When AgHfLiZr [P4mm] is calculated with DFT (PBEsol), the volume of the unit cell is 75.82 Å³, the number of formula units Z is 1 and the volume per atom is 18.96 Å³.
We ran r2SCAN meta-GGA on Ru2VY [P4/mmm] and found that its conventional cell volume (4 atoms) is 65.40 Å³ and its volume per atom is 16.35 Å³.
We ran MACE-MPA-0 (machine-learned potential) on Al8Cu3Ru [C2] and found that its unit-cell volume is 363.3 Å³, its number of formula units Z is 2 and its volume per atom is 15.14 Å³.
We ran DFT (PBEsol) on AlB2-type B2Y and found that its conventional cell volume (3 atoms) is 35.47 Å³ and its volume per atom is 11.82 Å³.
We ran optB88-vdW on GaLaPdY [Amm2] and found that its unit cell volume (8 atoms) is 199.7 Å³.
We ran r²SCAN+rVV10 on Sr2Zn2As3 [C2/m] and found that its unit cell volume (28 atoms) is 661.9 Å³.
We ran DFT (PBEsol) on NbNi2Se3 [P21/m] and found that its cell volume V is 228.2 Å³, its number of formula units Z is 2 and its volume per atom is 19.02 Å³.
When AlGaSb2 [P-4m2] is calculated with HSE06 hybrid DFT, the cell volume is 116.5 Å³ and the number of formula units Z is 1.
We ran HISS on AlNi2V [Fm-3m] and found that its volume of the unit cell (16 atoms) is 187.1 Å³.
When FeMoO6Pb2 [P4/mmm] is calculated with PET-OMat-S (machine-learned potential), the unit cell volume (10 atoms) is 130.3 Å³ and the volume per atom is 13.03 Å³.
We ran DFT (PBEsol) on ZrTiMoN3 [P3m1] and found that its unit cell volume is 61.64 Å³, its number of formula units Z is 1 and its volume per atom is 10.27 Å³.
We ran r²SCAN+rVV10 on Pb27ReSn8Te36 [Amm2] and found that its conventional cell volume is 4812 Å³ and its number of formula units Z is 2.
When Nb2TaVPb4Sb4 [I4mm] is calculated with DFT (PBEsol), the conventional cell volume (24 atoms) is 540.2 Å³ and the volume per atom is 22.51 Å³.
When Ba3CaCr4O12 [P1] is calculated with PBE+U, the cell volume V is 246.4 Å³ and the number of formula units Z is 1.
We ran r2SCAN meta-GGA on Ag2AsMgS4 [I-4] and found that its cell volume is 370.6 Å³, its number of formula units Z is 2 and its volume per atom is 23.16 Å³.
When AgCo4Sn [F-43m] is calculated with MACE-MPA-0 (machine-learned potential), the unit cell volume is 325.7 Å³ and the number of formula units Z is 4.
When La2FeRu3 [R-3m] is calculated with r2SCAN meta-GGA, the conventional cell volume (hexagonal axes) is 335.5 Å³ and the number of formula units Z is 3.
When Cs3RbS2 [P-4m2] is calculated with PET-OMAD-S (machine-learned potential), the unit-cell volume is 249.1 Å³ and the number of formula units Z is 1.
We ran HSE06 hybrid DFT on Mg5S2Te4Zn [P3m1] and found that its cell volume (12 atoms) is 348.6 Å³.
We ran r2SCAN meta-GGA on HV2 [P-4m2] and found that its unit cell volume (Z = 1) is 29.07 Å³.
When BKO2 [R-3c] is calculated with LAK, the conventional cell volume (hexagonal axes, 72 atoms) is 1003 Å³ and the volume per atom is 13.93 Å³.
We ran r²SCAN+U on F6NiPdRb2 [P4/mmm] and found that its cell volume V (20 atoms) is 294.8 Å³.
We ran DFT (PBE) on B2 MoW and found that its volume of the unit cell is 31.75 Å³, its number of formula units Z is 1 and its volume per atom is 15.87 Å³.
We ran r²SCAN+D3(BJ) on SiS2 [I4/mcm] and found that its volume of the unit cell (12 atoms) is 311.4 Å³ and its volume per atom is 25.95 Å³.
When MoCo2B4 [Immm] is calculated with r2SCAN meta-GGA, the unit-cell volume is 113.7 Å³ and the number of atoms in the cell is 14.
We ran BEEF-vdW on Ni5PtZn2 [I4/mmm] and found that its cell volume (16 atoms) is 199.5 Å³.
When MgCdZnTe3 [R3m] is calculated with HSE06 hybrid DFT, the unit cell volume (hexagonal axes, 18 atoms) is 588.3 Å³.
When ScPt2In2 [Pmmn] is calculated with r2SCAN meta-GGA, the unit cell volume is 201.6 Å³ and the number of formula units Z is 2.
We ran PET-MAD-S 1.6 (machine-learned potential) on Si2TaZr [R-3m] and found that its unit cell volume (hexagonal axes, Z = 3) is 215.4 Å³.
We ran r2SCAN meta-GGA on Li2Mg [Fd-3m] and found that its unit cell volume (Z = 8) is 480.5 Å³ and its volume per atom is 20.02 Å³.
We ran DFT (PBEsol) on Ag3Ge [Pm-3m] and found that its conventional cell volume (4 atoms) is 67.09 Å³.
When MgO3Sn [C2/m] is calculated with DFT (PBEsol), the volume of the conventional unit cell (Z = 4) is 236.4 Å³ and the volume per atom is 11.82 Å³.